Simulation summary

Calculations on Ta$_2$Te$_3$ (C2/m, no. 12) with r2SCAN+D4 yield a cell volume (20 atoms) of 536.6 Å³.
Calculations on AgScTiSe4 (Imma, #74) with r2SCAN+rVV10 yield a conventional cell volume of 657.2 Å³ and a number of atoms in the cell of 28.
With PET-OMAD-S (machine-learned potential), we obtain for Cs$_3$Rb$_2$CuSb$_2$ (R$\bar{3}$m, no. 166) a volume of the unit cell (hexagonal axes, 24 atoms) of 965.7 Å³ and a volume per atom of 40.24 Å³.
Calculations on RbKNaReO$_4$ (I$\bar{4}$, no. 82) with SCAN+rVV10 yield a unit cell volume of 278.0 Å³ and a number of formula units Z of 2.